formula, space group, method, result
trirutile Cr2WO6, -, r²SCAN+SOC, orbital moment of Cr for a-axis magnetisation -0.029 μ_B
MnPt5Cu2, I4/mmm, r²SCAN+SOC, Cu orbital moment for magnetization along the c axis -0.003 μ_B
Ba2SrSnN, P4/mmm, r²SCAN+SOC, Ba orbital moment for magnetization along the c axis 0.002 μ_B; orbital moment of N for a-axis magnetisation 0.000 μ_B
NaCrSe2, R-3m, r²SCAN+SOC, orbital moment of Se for a-axis magnetisation 0.003 μ_B
MnNiRhSn, F-43m, r²SCAN+SOC, orbital moment of Mn for a-axis magnetisation 0.014 μ_B; orbital moment of Ni for a-axis magnetisation 0.037 μ_B; orbital moment of Rh for a-axis magnetisation 0.020 μ_B
MnIr3, I4/mmm, r²SCAN+SOC, orbital moment of Mn for a-axis magnetisation 0.069 μ_B
Tl2VBr5Cl, I4mm, r²SCAN+SOC, V orbital moment for magnetization along the c axis 0.036 μ_B; orbital moment μ_L of V with magnetisation parallel to [110] -0.046 μ_B
Fe2Pd5Au2, C2/m, r²SCAN+SOC, orbital moment μ_L of Au for b-axis magnetisation 0.026 μ_B
CoIr2, I4/mmm, r²SCAN+SOC, Co orbital moment for magnetization along the c axis 0.078 μ_B; orbital moment of Co for a-axis magnetisation 0.092 μ_B
VFe2Pd5, Pbam, r²SCAN+SOC, orbital moment μ_L of V for b-axis magnetisation -0.012 μ_B
ZrCoGe, Pnma, r²SCAN+SOC, orbital moment μ_L of Co for b-axis magnetisation 0.064 μ_B; orbital moment of Co for a-axis magnetisation 0.049 μ_B
CuMnSnSe4, Imma, r²SCAN+SOC, Cu orbital moment for magnetization along the c axis 0.007 μ_B; orbital moment of Cu for a-axis magnetisation 0.005 μ_B
Nb3V, Fm-3m, r²SCAN+SOC, orbital moment μ_L of V with magnetisation parallel to [1 1 −1] -0.047 μ_B
MnRuSi, Pnma, r²SCAN+SOC, orbital moment μ_L of Ru for b-axis magnetisation 0.003 μ_B
ordered CrSn0.5Ge0.5O4, C2/m, r²SCAN+SOC, Cr orbital moment for magnetization along [0.80 0 1] -0.038 μ_B
BaCoRhAs2, I-4m2, r²SCAN+SOC, orbital moment μ_L of Co with magnetisation parallel to [110] 0.065 μ_B; orbital moment μ_L of Co with magnetisation parallel to [1 −1 0] 0.062 μ_B
La12Co6Sb, Im-3, r²SCAN+SOC, La orbital moment for magnetization along the c axis -0.002 μ_B; Co orbital moment for magnetization along the c axis 0.037 μ_B; orbital moment μ_L of La for b-axis magnetisation -0.002 μ_B; orbital moment μ_L of Co for b-axis magnetisation 0.040 μ_B
TlGeRuO6, P312, r²SCAN+SOC, O orbital moment for magnetization along [1 0 −0.05] 0.002 μ_B
CoNiRh2, P4/mmm, r²SCAN+SOC, Co orbital moment for magnetization along the c axis 0.072 μ_B; Ni orbital moment for magnetization along the c axis 0.047 μ_B; orbital moment of Co for a-axis magnetisation 0.074 μ_B
Ta4FeC2, Cmcm, r²SCAN+SOC, orbital moment μ_L of Fe for b-axis magnetisation 0.095 μ_B; orbital moment of Fe for a-axis magnetisation 0.097 μ_B
V2CrZn, P4/mmm, r²SCAN+SOC, V orbital moment for magnetization along the c axis -0.011 μ_B; orbital moment of V for a-axis magnetisation -0.010 μ_B
Cr5Fe, Cmmm, r²SCAN+SOC, orbital moment μ_L of Fe for b-axis magnetisation 0.035 μ_B; orbital moment of Fe for a-axis magnetisation 0.032 μ_B
AgMg5O6, C2/m, r²SCAN+SOC, Ag orbital moment for magnetization along [1 0 0.98] 0.031 μ_B; orbital moment μ_L of Ag for b-axis magnetisation 0.031 μ_B
SrMoCoP2, I-4m2, r²SCAN+SOC, orbital moment μ_L of Mo with magnetisation parallel to [110] -0.005 μ_B; orbital moment μ_L of Co with magnetisation parallel to [110] 0.077 μ_B; orbital moment μ_L of Mo with magnetisation parallel to [1 −1 0] 0.005 μ_B; orbital moment μ_L of Co with magnetisation parallel to [1 −1 0] 0.073 μ_B